First-principles data

CuSn(NH3)2(OH)6 (P-1) by r²SCAN+rVV10 → elastic tensor component C45 1.6 GPa, elastic tensor component C46 1.9 GPa, elastic tensor component C56 -1.8 GPa
Sr2Ag2NiO2Se2 (I4/mmm) by r2SCAN → elastic tensor component C11 152 GPa, elastic tensor component C12 72.1 GPa, elastic tensor component C13 46.2 GPa, elastic tensor component C33 86.3 GPa, elastic tensor component C44 38.1 GPa, elastic tensor component C66 59.6 GPa
EuPSe3 (P21/c) by r²SCAN+rVV10 → elastic tensor component C46 -2.4 GPa
Sm2ThS5 (Pnma) by r2SCAN → elastic tensor component C44 42.9 GPa, elastic tensor component C55 43.7 GPa, elastic tensor component C66 39.8 GPa
ScTi2Pd2In3 (Amm2) by r2SCAN → elastic tensor component C11 144 GPa, elastic tensor component C12 74.7 GPa, elastic tensor component C13 79.4 GPa, elastic tensor component C22 181 GPa, elastic tensor component C23 85.9 GPa, elastic tensor component C33 172 GPa
Sr2Rh5InSi2 (P4/mbm) by r2SCAN → elastic tensor component C11 140 GPa, elastic tensor component C12 127 GPa, elastic tensor component C13 88.4 GPa, elastic tensor component C33 165 GPa, elastic tensor component C44 55.1 GPa, elastic tensor component C66 54.3 GPa
SrMg3Si3 (Cmcm) by r2SCAN → elastic tensor component C44 51.9 GPa, elastic tensor component C55 41.0 GPa, elastic tensor component C66 48.5 GPa
ScHfW4 (F-43m) by r2SCAN → elastic tensor component C11 301 GPa, elastic tensor component C12 167 GPa, elastic tensor component C44 97.0 GPa
Hf2CuAu3 (P4mm) by r2SCAN (remark: elastically unstable) → elastic tensor component C11 170 GPa, elastic tensor component C12 175 GPa, elastic tensor component C13 130 GPa, elastic tensor component C33 274 GPa, elastic tensor component C44 62.0 GPa, elastic tensor component C66 109 GPa
ScZr2N3 (Immm) by r2SCAN → elastic tensor component C11 468 GPa, elastic tensor component C12 113 GPa, elastic tensor component C13 156 GPa, elastic tensor component C22 524 GPa, elastic tensor component C23 116 GPa, elastic tensor component C33 467 GPa
NiAu4Sn10 (R-3m) by r2SCAN (remark: elastically unstable) → elastic tensor component C11 94.1 GPa, elastic tensor component C12 70.0 GPa, elastic tensor component C13 66.9 GPa, elastic tensor component C33 96.3 GPa, elastic tensor component C44 6.7 GPa, elastic tensor component C14 11.2 GPa
InNbF6 (R-3) by r2SCAN → elastic tensor component C15 -2.8 GPa
Mn13Al4Sb2Si2O28 (C2/m) by r²SCAN+U → elastic tensor component C44 53.9 GPa, elastic tensor component C55 52.2 GPa, elastic tensor component C66 54.4 GPa, elastic tensor component C15 2.7 GPa, elastic tensor component C25 -7.8 GPa, elastic tensor component C35 -6.3 GPa
BaLaCuSe2S (Cmcm) by r²SCAN+rVV10 → elastic tensor component C44 21.4 GPa, elastic tensor component C55 31.9 GPa, elastic tensor component C66 38.1 GPa
GaTi8N4 (I4/m) by r2SCAN → elastic tensor component C16 42.6 GPa
In2TeO6 (Pnnm) by r2SCAN → elastic tensor component C44 67.3 GPa, elastic tensor component C55 48.3 GPa, elastic tensor component C66 48.8 GPa
C20H18CdN2O10 (P-1) by r²SCAN+rVV10 → elastic tensor component C24 2.4 GPa, elastic tensor component C25 -1.0 GPa, elastic tensor component C26 -5.2 GPa, elastic tensor component C34 1.1 GPa, elastic tensor component C35 0.2 GPa, elastic tensor component C36 -6.8 GPa
CaIrO3 (Cmcm) by r2SCAN → elastic tensor component C11 417 GPa, elastic tensor component C12 102 GPa, elastic tensor component C13 77.6 GPa, elastic tensor component C22 239 GPa, elastic tensor component C23 133 GPa, elastic tensor component C33 363 GPa
Rh6Ir2Pt (C2/m) by r2SCAN → elastic tensor component C46 -0.6 GPa
NbNiB2 (Pnma) by r2SCAN → elastic tensor component C11 511 GPa, elastic tensor component C12 200 GPa, elastic tensor component C13 129 GPa, elastic tensor component C22 503 GPa, elastic tensor component C23 173 GPa, elastic tensor component C33 556 GPa
Sr2CaMg3 (P4/mmm) by r2SCAN → elastic tensor component C11 28.6 GPa, elastic tensor component C12 19.7 GPa, elastic tensor component C13 18.5 GPa, elastic tensor component C33 30.3 GPa, elastic tensor component C44 22.3 GPa, elastic tensor component C66 23.1 GPa
PdTiO4 (I41md) by r2SCAN → elastic tensor component C11 447 GPa, elastic tensor component C12 30.4 GPa, elastic tensor component C13 175 GPa, elastic tensor component C33 421 GPa, elastic tensor component C44 110 GPa, elastic tensor component C66 17.6 GPa
C7H3KN2O6 (C2/c) by r²SCAN+rVV10 → elastic tensor component C11 18.2 GPa, elastic tensor component C12 7.1 GPa, elastic tensor component C13 14.2 GPa, elastic tensor component C22 52.5 GPa, elastic tensor component C23 19.1 GPa, elastic tensor component C33 33.7 GPa
NbNi2Te3 (P21/m) by r²SCAN+rVV10 → elastic tensor component C11 40.7 GPa, elastic tensor component C12 26.5 GPa, elastic tensor component C13 24.7 GPa, elastic tensor component C22 93.3 GPa, elastic tensor component C23 31.5 GPa, elastic tensor component C33 93.7 GPa
Ag2ZnF6 (P21/c) by r2SCAN → elastic tensor component C11 111 GPa, elastic tensor component C12 45.7 GPa, elastic tensor component C13 47.4 GPa, elastic tensor component C22 44.8 GPa, elastic tensor component C23 39.8 GPa, elastic tensor component C33 59.5 GPa
Sr4Pt3Zn (Pmm2) by r2SCAN → elastic tensor component C44 23.5 GPa, elastic tensor component C55 22.2 GPa, elastic tensor component C66 27.2 GPa
C18H8N2 (P21/c) by r²SCAN+rVV10 → elastic tensor component C11 16.3 GPa, elastic tensor component C12 6.6 GPa, elastic tensor component C13 9.0 GPa, elastic tensor component C22 15.0 GPa, elastic tensor component C23 13.7 GPa, elastic tensor component C33 20.4 GPa
CaLaPdSi2 (C2/m) by r2SCAN → elastic tensor component C11 101 GPa, elastic tensor component C12 56.6 GPa, elastic tensor component C13 48.4 GPa, elastic tensor component C22 126 GPa, elastic tensor component C23 60.2 GPa, elastic tensor component C33 128 GPa
Eu4OI6 (P63mc) by r²SCAN+rVV10 → elastic tensor component C11 51.2 GPa, elastic tensor component C12 22.9 GPa, elastic tensor component C13 19.7 GPa, elastic tensor component C33 50.1 GPa, elastic tensor component C44 12.9 GPa
Ge(SO4)2 (R3) by r2SCAN → elastic tensor component C15 -1.1 GPa
La2Ir3Al (R-3m) by r2SCAN → elastic tensor component C11 246 GPa, elastic tensor component C12 77.1 GPa, elastic tensor component C13 108 GPa, elastic tensor component C33 263 GPa, elastic tensor component C44 26.7 GPa, elastic tensor component C14 2.8 GPa
CuInF6 (R-3) by r2SCAN → elastic tensor component C11 70.3 GPa, elastic tensor component C12 -2.0 GPa, elastic tensor component C13 35.8 GPa, elastic tensor component C33 104 GPa, elastic tensor component C44 55.5 GPa, elastic tensor component C14 -24.6 GPa